Calculations on TaWTe4 (space group Pmn21) with r²SCAN+rVV10 yield a nearest-neighbour W–Te distance of 2.72 Å and a nearest-neighbour Ta–Te distance of 2.76 Å.
Calculations on Ag2 Ga1 Ge1 S4 (space group I-4) with r²SCAN yield a nearest-neighbour Ga–S distance of 2.29 Å, a nearest-neighbour Ge–S distance of 2.42 Å and a nearest-neighbour Ag–S distance of 2.54 Å.
With r²SCAN, we obtain for Co1 Ta1 Ti1 (space group Fmmm) a shortest Co–Co distance of 2.52 Å, a nearest-neighbour Ti–Co distance of 2.55 Å and a nearest-neighbour Ta–Co distance of 2.57 Å.
Calculations on Cr2 Ga1 Na3 Se6 (space group C2/m) with r²SCAN yield a nearest-neighbour Cr–Se distance of 2.57 Å, a nearest-neighbour Ga–Se distance of 2.61 Å and a nearest-neighbour Na–Se distance of 2.95 Å.
With r²SCAN+rVV10, we obtain for BaSe2 (space group Cm) a shortest Se–Se distance of 2.42 Å and a nearest-neighbour Ba–Se distance of 3.15 Å.
Calculations on Ca3Rh2H (space group C2/c) with r²SCAN yield a nearest-neighbour Rh–H distance of 1.80 Å and a nearest-neighbour Ca–H distance of 2.49 Å.
With r²SCAN, we obtain for Ca3B2N4 (space group C2/m) a nearest-neighbour B–N distance of 1.33 Å and a nearest-neighbour Ca–N distance of 2.32 Å.
With r²SCAN, we obtain for Al1 In3 Sc4 (space group P4/mmm) a nearest-neighbour Sc–Al distance of 2.99 Å and a nearest-neighbour Sc–In distance of 3.13 Å.
Calculations on Hg2 K1 (space group Imma) with r²SCAN yield a shortest Hg–Hg distance of 3.06 Å and a nearest-neighbour K–Hg distance of 3.57 Å.
With r²SCAN, we obtain for Al2 La1 Pd2 (space group I4/mmm) a nearest-neighbour Pd–Al distance of 2.53 Å and a nearest-neighbour La–Pd distance of 3.29 Å.
Calculations on Si6 Ti2 W1 (space group C222) with r²SCAN yield a shortest Si–Si distance of 2.52 Å, a nearest-neighbour Ti–Si distance of 2.55 Å and a nearest-neighbour W–Si distance of 2.57 Å.
Calculations on Hf1 Sb2 Ti3 (space group I4mm) with r²SCAN yield a shortest Ti–Ti distance of 2.79 Å, a nearest-neighbour Ti–Sb distance of 2.83 Å and a nearest-neighbour Hf–Sb distance of 2.84 Å.
With r²SCAN, we obtain for Cu1 La2 Rh4 Sb3 (space group P-4m2) a nearest-neighbour Rh–Sb distance of 2.56 Å, a nearest-neighbour Rh–Cu distance of 2.58 Å and a nearest-neighbour La–Rh distance of 3.32 Å.
Calculations on Ga1 Ni1 Y1 (space group P-62m) with r²SCAN yield a nearest-neighbour Ni–Ga distance of 2.53 Å and a nearest-neighbour Y–Ni distance of 2.82 Å.
Calculations on O14 P1 W4 (space group P212121) with r²SCAN yield a nearest-neighbour P–O distance of 1.52 Å and a nearest-neighbour W–O distance of 1.81 Å.
With r²SCAN+U, we obtain for h-lutetium manganite (space group P63cm) a nearest-neighbour Mn–O distance of 1.88 Å and a nearest-neighbour Lu–O distance of 2.23 Å.
Calculations on I6 V1 Zr1 (space group P-31m) with r²SCAN+U+rVV10 yield a nearest-neighbour V–I distance of 2.84 Å and a nearest-neighbour Zr–I distance of 2.86 Å.
With r²SCAN+rVV10, we obtain for La6Ge2BiTe3 (space group C2/m) a nearest-neighbour La–Ge distance of 3.05 Å, a nearest-neighbour La–Bi distance of 3.22 Å and a nearest-neighbour La–Te distance of 3.23 Å.
Calculations on Ac1 Ca2 S6 U1 (space group R3) with r²SCAN+rVV10 yield a nearest-neighbour U–S distance of 2.63 Å, a nearest-neighbour Ca–S distance of 2.75 Å and a nearest-neighbour Ac–S distance of 2.90 Å.
With r²SCAN, we obtain for H7 K4 O18 P4 Ru2 (space group P21/c) a nearest-neighbour H–O distance of 0.98 Å, a nearest-neighbour P–O distance of 1.49 Å, a nearest-neighbour Ru–O distance of 2.03 Å and a nearest-neighbour K–O distance of 2.73 Å.
Calculations on TeOF2 (space group P21) with r²SCAN yield a nearest-neighbour Te–O distance of 1.92 Å and a nearest-neighbour Te–F distance of 1.93 Å.
Calculations on Mn1 Pt4 W1 (space group P4/mmm) with r²SCAN yield a nearest-neighbour Mn–Pt distance of 2.69 Å and a nearest-neighbour W–Pt distance of 2.74 Å.
With r²SCAN, we obtain for Mg2RhIn (space group I-4m2) a nearest-neighbour Mg–In distance of 2.88 Å and a nearest-neighbour Mg–Rh distance of 2.88 Å.
Calculations on Cs3 Cu20 Te13 (space group Fm-3) with r²SCAN yield a shortest Cu–Cu distance of 2.59 Å, a nearest-neighbour Cu–Te distance of 2.60 Å, a nearest-neighbour Cs–Cu distance of 3.74 Å and a nearest-neighbour Cs–Te distance of 4.06 Å.
With r²SCAN, we obtain for Ca3Mg3InGa2 (space group P-62m) a nearest-neighbour Mg–In distance of 2.95 Å, a nearest-neighbour Mg–Ga distance of 2.97 Å and a nearest-neighbour Ca–Ga distance of 3.17 Å.
Calculations on F1 Te1 Tl3 (space group Pm-3m) with r²SCAN+rVV10 yield a nearest-neighbour Tl–F distance of 2.62 Å and a nearest-neighbour Tl–Te distance of 3.70 Å.
With r²SCAN, we obtain for Sr6InGa2 (space group Immm) a shortest Ga–Ga distance of 2.50 Å, a nearest-neighbour Sr–Ga distance of 3.28 Å and a nearest-neighbour Sr–In distance of 3.55 Å.
With r²SCAN+rVV10, we obtain for Ho1 La2 S6 Tl3 (space group C2/m) a nearest-neighbour Ho–S distance of 2.74 Å, a nearest-neighbour La–S distance of 2.88 Å and a nearest-neighbour Tl–S distance of 3.20 Å.
With r²SCAN+U, we obtain for Cr2 Mn3 O24 P6 Sb1 (space group P1) a nearest-neighbour P–O distance of 1.48 Å, a nearest-neighbour Mn–O distance of 1.90 Å, a nearest-neighbour Sb–O distance of 1.92 Å and a nearest-neighbour Cr–O distance of 1.97 Å.
Calculations on Ag10 La1 Sr1 (space group Pmmm) with r²SCAN yield a shortest Ag–Ag distance of 2.80 Å, a nearest-neighbour La–Ag distance of 3.25 Å and a nearest-neighbour Sr–Ag distance of 3.28 Å.
With r²SCAN, we obtain for Ag1 O12 Pu3 Rb4 (space group Im-3m) a nearest-neighbour Pu–O distance of 1.86 Å, a nearest-neighbour Ag–O distance of 2.46 Å and a nearest-neighbour Rb–O distance of 3.05 Å.
Calculations on Ca3 In3 Ru1 Sn2 (space group P-62m) with r²SCAN yield a nearest-neighbour Ru–In distance of 2.82 Å, a nearest-neighbour In–Sn distance of 3.06 Å and a nearest-neighbour Ca–Ru distance of 3.08 Å.